Computed values

We ran GGA-PBEsol on orthorhombic perovskite CrCaO₃(001) (thickness t = 5.2 Å) (remark: not the ground state) and found that its density of states within about 0.2 eV of the Fermi level is 0.621 states/eV per atom, its spin polarisation near the Fermi level is 100 % and its largest spin moment on one atom is 1.564 μB.
When PtSe2F (space group P-1) (at 600 K) is calculated with r2SCAN+rVV10, the median free path (heat carriers) is 13 nm, the median speed (heat carriers) is 2.1 km/s and the median lifetime (heat carriers) is 5.8 ps.
When Ti2NiZn (space group P4mm) is calculated with r2SCAN meta-GGA, the formation energy is -0.29 eV per atom.
When tetragonal Al₃Ag₄MgLa₂ (space group P-4m2) is calculated with r2SCAN meta-GGA, the plasma frequency is 3.94 eV, the rms Fermi velocity is 4.45 ×10⁵ m/s, the resistivity times mean free path is 15.8 ×10⁻¹⁶ Ω m², the lowest plasma frequency is 3.19 eV, the highest plasma frequency is 4.27 eV and the resistivity times mean free path along best axis is 13.5 ×10⁻¹⁶ Ω m².
We ran DFT-LDA on tetragonal Mo₇TaGe₄Si₁₂ (space group P4/mmm) (compare: mixture) and found that its volume in LDA is 13.54 Å³ per atom and its formation energy in LDA is -0.493 eV per atom.
When the neutral cobalt vacancy (VCo) in cubic Ni₃CoSi₈ (space group Pm-3m) (Co-rich growth conditions) is calculated with r2SCAN meta-GGA, the unrelaxed formation energy is 3.86 eV and the change of net moment is 0.0 μB.
We ran vdW-DF3-opt2 on CaV2O6 (space group C2/m) and found that its computed least direct gap is 2.74 eV.
When the oxygen vacancy (VO) in triclinic HfNa₂Si₂O₇ (space group P-1) (on the 2i (0.32, 0.78, 0.04) site) is calculated with r2SCAN with HSE06 band edges, the unpaired electrons (charge +2) is 0.00, the unpaired electrons (charge 0) is 0.00, the unpaired electrons (charge -1) is 1 and the unpaired electrons (charge -2) is 0.00.
When CsYHgSe3 (space group Cmcm) is calculated with HSE06 hybrid DFT, the computed least direct gap is 2.36 eV. Measurements on it find a band gap of 2.54 eV (orthorhombic, single crystal, (001) face, measured on (001) crystal face).
We ran r2SCAN+SOC on tetragonal PdPt₂Ir (space group P4/mmm) (lattice fixed to that of CoPt₂Pd) and found that its computed band gap is 0.00 eV.
We ran r2SCAN meta-GGA on monoclinic SnRhCa₂Ge (space group C2/m) and found that its unscreened plasma energy of free electrons is 3.19 eV, its least unscreened plasma energy over polarisations is 2.36 eV, its lowest plasmon is 12.87 eV, its sunlight absorbed by an opaque piece is 48 %, its daylight through a 10 nm film is 34 % and its width of hyperbolic range is 0.00 eV.
We ran OFR2 on MgTaNi2 (space group P4/mmm) (on the lattice of MgTaRh2) and found that its density of states within about 0.2 eV of the Fermi level is 0.656 states/eV per atom and its mean Fermi velocity is 3.681 10⁵ m/s.
We ran r2SCAN with the coupling to phonons on orthorhombic Sc₅AsSe₄ (space group Immm) and found that its Sommerfeld coefficient γ in r2SCAN is 20.89 mJ/(mol K²).
We ran GGA-PBEsol on tetragonal Zn₄BeSTe₄ (space group I-4) and found that its formation energy is -0.46 eV per atom.
When the ZrOs₂/H-terminated diamond(100) interface is calculated with r2SCAN with HSE06 band edges (remark: this method failed its lab check), the electron barrier is 3.64 eV and the hole barrier is 1.66 eV.
When monoclinic ZnCd₂PbSe₄ (space group Cm) is calculated with GGA-PBEsol (remark: doubtful: the gap is so narrow that the bands may be inverted), the hole mass (harmonic mean over directions) is 0.426 m_e.
We ran r2SCAN+rVV10 on PtSeTe/MoSeTe bilayer and found that its binding energy is 15.60 meV/Å², its spacing is 3.896 Å and its interface dipole is 0.108 eV.
We ran HSE06 hybrid DFT on monoclinic Ag₂B₂Te₃S (space group C2) and found that its volume is 21.9 Å³ per atom.
We ran HSE06 + SOC on holes in Mg4Se3S (space group R3m) and found that its highest power factor over relaxation time (300 K) is 6.4 ×10¹⁰ W/(m K² s), its highest power factor over relaxation time (600 K) is 19 ×10¹⁰ W/(m K² s) and its highest power factor over relaxation time (900 K) is 36 ×10¹⁰ W/(m K² s).
We ran r2SCAN meta-GGA on orthorhombic Ag₅Mg(131) (space group Cmmm) and found that its surface energy is 0.93 J/m².
We ran HSE06 hybrid DFT on the bismuth vacancy (VBi) in monoclinic pentabismuth heptaoxide nitrate (space group P2₁/c) (crystallographic site 4e, x/a = 0.3, y/b = 0.56, z/c = 0.41) and found that its transition level above valence band (+2/+1) is 0.80 eV, its transition level below conduction band (+2/+1) is 3.11 eV, its transition level above valence band (+1/0) is 1.30 eV, its transition level below conduction band (+1/0) is 2.61 eV, its transition level above valence band (0/-1) is 1.79 eV and its transition level below conduction band (0/-1) is 2.12 eV.
When monoclinic Cr₂ScNa₃S₆ (space group C2/m) is calculated with r2SCAN shifted to the HSE06 gap, the refractive index at 589 nm (perpendicular to the ab plane) is 2.45, the refractive index at 589 nm (along b) is 2.79 and the refractive index at 589 nm (along a) is 2.79.
We ran r2SCAN meta-GGA on Cd2MgZnS2Se2 (space group Pm) and found that its density is 4.484 g/cm³, its mean distance to the nearest neighbour is 2.450 Å, its lattice constant a is 6.704 Å, its lattice constant b is 4.122 Å, its lattice constant c is 7.191 Å and its β of the conventional cell is 90.03 °.
When orthorhombic Sn₂Rh₈Ti (space group Immm) is calculated with r2SCAN meta-GGA, the nearest neighbours (Ti–Rh) is 2.62 Å, the nearest neighbours (Rh–Rh) is 2.63 Å and the nearest neighbours (Rh–Sn) is 2.71 Å.
When monoclinic BiAsO₃ (space group P2₁/c) is calculated with r2SCAN+rVV10, the rms displacement along one axis at 0 K (Bi) is 0.034 Å, the rms displacement along one axis at 0 K (As) is 0.039 Å and the rms displacement along one axis at 0 K (O) is 0.063 Å.
We ran HSE06 hybrid DFT on orthorhombic CoLa₄LiO₈ (space group Cmmm) and found that its electronic permittivity is 4.65, its refractive index is 2.16, its birefringence is 0.026, its reflectance below the gap is 0.134 and its electronic polarisability is 23.9 Å³ per formula unit.
We ran r2SCAN+rVV10 with HSE06 band edges on P4/mmm MnAl(201) on a F-43m GaN(110) substrate (remark: this method failed a lab check: a barrier's change between two metals on one substrate) and found that its electron barrier is 1.03 eV and its hole barrier is 1.98 eV.
When trigonal ZnLiRbF₆ (space group P312) is calculated with GGA-PBEsol, the lowest optical phonon at the zone centre (negative if imaginary) is 62.42 cm⁻¹.
We ran r2SCAN+rVV10 shifted to the HSE06 gap on tetragonal Rb₅Cs₂O₂Br₃ (space group I4/mmm) and found that its refractive index at long wavelengths is 1.66, its electronic permittivity is 2.77, its refractive index at 589 nm is 1.74, its birefringence at long wavelengths is 0.066, its birefringence at 589 nm is 0.136 and its onset of direct absorption at 1 per μm is 2.17 eV.
We ran HSE06 hybrid DFT on orthorhombic NiCuRb₂O₄ (space group Fdd2) and found that its computed band gap is 2.78 eV.
We ran DD-RSH-CAM with spin-orbit coupling on CdSb2S4 (space group C2/m) and found that its computed band gap is 1.90 eV.
When BaCdPuO5 (space group C2/c) is calculated with r2SCAN+U, the sizes of spin moments (with spin-orbit coupling, Pu) is 1.87 μB.